## HfTe in P4/nmm
r2SCAN+rVV10 results
volume of the unit cell: 98.96 Å³
number of formula units Z: 2
volume per atom: 24.74 Å³

## B10 Ga1 Hg2 Sc2 Ta3 in #156
DFT (r2SCAN) results
volume of the unit cell: 206.6 Å³
number of atoms in the cell: 18

## Mg3Pd7P2 in Cmmm
DFT (r2SCAN) results
volume of the unit cell (24 atoms): 391.0 Å³

## Cu12 Ga1 Zn3 in #123
DFT (r2SCAN) results
volume of the unit cell (16 atoms): 191.5 Å³

## Au4Cu in I4/m
EAM (force field) results
volume of the unit cell: 155.7 Å³
number of atoms in the cell: 10

## Cs1 Ir1 P1 in #129
vdW-DF3-opt2 results
volume of the unit cell (6 atoms): 183.7 Å³

## Ge1 Hf1 in #225
DFT-LDA results
volume of the unit cell (8 atoms): 148.9 Å³

## HfNbC2 in P4/mmm
DFT (PBEsol) results
volume of the unit cell (Z = 1): 46.22 Å³

## As4 Mg1 Mn4 Zn1 in #121
r2SCAN+rVV10 results
volume of the unit cell: 412.4 Å³
number of atoms in the cell: 20

## Cd2 Mg1 Te5 Zn2 in #119
r2SCAN+SOC results
volume of the unit cell: 643.9 Å³
number of atoms in the cell: 20
volume per atom: 32.19 Å³

## Al5 As1 Sb4 in #160
SevenNet-l3i5 (machine-learned potential) results
volume of the unit cell (hexagonal axes): 870.1 Å³
number of atoms in the cell: 30

## Ga5 N4 P1 in #160
PET-MAD-S 1.6 (machine-learned potential) results
volume of the unit cell (hexagonal axes): 385.2 Å³
number of formula units Z: 3
volume per atom: 12.84 Å³

## At1 Cs2 H1 O1 in #11
r2SCAN+rVV10 results
volume of the unit cell: 347.2 Å³
number of formula units Z: 2
volume per atom: 34.72 Å³

## double perovskite tricalcium tungstate
CHGNet 0.3.0 (machine-learned potential) results
volume of the unit cell (Z = 2): 266.5 Å³
volume per atom: 13.33 Å³

## Cd1 Ge2 Na2 Se6 in #9
r2SCAN+rVV10 results
volume of the unit cell: 1194 Å³
number of atoms in the cell: 44

## Hg2 S1 Te2 Zn1 in #119
DFT (PBEsol) results
volume of the unit cell: 350.8 Å³
number of formula units Z: 2